DFT results

[r²SCAN+rVV10] C1 Ga1 Mn1 Mo1(11-20) slab in P-3m1, d_slab = 7.4 Å: electron work function = 4.15 eV
[r²SCAN+rVV10] Ag2 Ba2 Sn1(110) slab in C2/c: electron work function = 1.89 eV
[optB86b-vdW] Ag3 Te1(0001) slab in P6_3/mmc, d_slab = 9.5 Å: electron work function = 4.50 eV
[r2SCAN] rutile chromium(IV) oxide(110) slab in P4_2/mnm: electron work function = 6.18 eV
[HSE12] MgTiIrAl in F-43m, (110) surface, 8.8 Å film: electron work function = 3.99 eV
[PBEsol] Cr1 Rh2, film with its surfaces parallel to the (10-10) planes, approximately 12 Å thick, with Ru on the outermost Rh sites: electron work function = 4.93 eV
[r2SCAN] C2 Ga2 Mn1 Mo3(0001) slab in P3m1, top layer Mn, then C: electron work function = 4.30 eV
[PBEsol] Mo4 Rh5 Zn1(101) slab in P4/mmm, d_slab = 5.4 Å: electron work function = 4.34 eV